Simulation summary

HSE gives F6HgPdRb2 in Fm-3m, cubic a net magnetic moment of 0.00 μB per formula unit.